Compound, Symmetry, System, Theory, Remark, Result
zinc blende SiGe, -, ε_biax = -1.6% in the (001) plane, GGA-PBEsol, -, lowest optical phonon frequency at Γ (imaginary shown as negative) 416.5 cm-1
Zn₅S₄Te, "I4̄m2, no. 119", -, Stillinger-Weber (force field), -, lowest optical phonon frequency at Γ (imaginary shown as negative) 52.04 cm-1
Ru₄GeSi₃, "R3, no. 146", -, GGA-PBE, -, lowest optical phonon frequency at Γ (imaginary shown as negative) 144.9 cm-1
NbTa2VC4, P4/mmm, -, GGA-PBEsol, -, lowest optical phonon frequency at Γ (imaginary shown as negative) 146.5 cm-1
Cu₂AgNi, "P4/mmm, no. 123", -, r²SCAN, -, lowest optical phonon frequency at Γ (imaginary shown as negative) 124.9 cm-1
NbZr₂TiN₄, "P6̄m2, no. 187", -, GGA-PBEsol, -, "lowest optical phonon frequency at Γ (imaginary shown as negative) 116.4 cm-1; ρ_ab (phonon-limited, 300 K) 77.08 uOhm cm; ρ_ph(300 K) along c 21.05 uOhm cm; electron-phonon interaction constant lambda 0.645; mean free path l_e of conduction electrons at 300 K 3.717 nm"
AlMg₂Sr, "P4/mmm, no. 123", lattice fixed to that of SrMg₂Tl, PET-MAD-S 1.6 (machine-learned potential), doubtful: it relaxed to a cell whose proportions differ from the given one's by over 8%, lowest optical phonon frequency at Γ (imaginary shown as negative) 114.2 cm-1
In₅PAs₄, "I4̄, no. 82", "+2% (001) biaxial strain, out-of-plane dimension fixed", GFN1-xTB (tight binding), -, lowest optical phonon frequency at Γ (imaginary shown as negative) 46.55 cm-1
Cu₂AgRh, "P4/mmm, no. 123", lattice fixed to that of NiAgCu₂, r²SCAN, -, lowest optical phonon frequency at Γ (imaginary shown as negative) 144.0 cm-1
rutile ZnF2, P42/mnm, -, GGA-PBEsol, -, lowest optical phonon frequency at Γ (imaginary shown as negative) 56.39 cm-1; average lattice thermal conductivity at 300 K 7.503 W m-1 K-1; phonon thermal conductivity κ_ph in the plane normal to c at 300 K 6.614 W m-1 K-1; phonon thermal conductivity along the c-axis at 300 K 9.279 W m-1 K-1; lattice thermal conductivity (κ_xx + κ_yy + κ_zz)/3 at 300 K with one isotope per element 7.577 W m-1 K-1
Mg₄Ba, "I4/mmm, no. 139", -, MACE-MPA-0 (machine-learned potential), -, lowest optical phonon frequency at Γ (imaginary shown as negative) 65.00 cm-1
HfSiC₂, "P3m1, no. 156", -, PET-OMAD-S (machine-learned potential), -, lowest optical phonon frequency at Γ (imaginary shown as negative) 144.2 cm-1
AlB2-type HfB2, P6/mmm, at 10 GPa, GGA-PBEsol, -, lowest optical phonon frequency at Γ (imaginary shown as negative) 473.8 cm-1; electron-phonon interaction constant lambda 0.115; mean free path l_e of conduction electrons at 300 K 55.36 nm
molybdenum monoboride (MoB), "Cmcm, no. 63", lattice fixed to that of NbB, PET-OMAD-S (machine-learned potential), -, lowest optical phonon frequency at Γ (imaginary shown as negative) 177.2 cm-1
Al₂CuRh, "P3m1, no. 156", -, r²SCAN, -, lowest optical phonon frequency at Γ (imaginary shown as negative) 91.88 cm-1
MnBi, P63/mmc, -, r²SCAN, -, lowest optical phonon frequency at Γ (imaginary shown as negative) 74.68 cm-1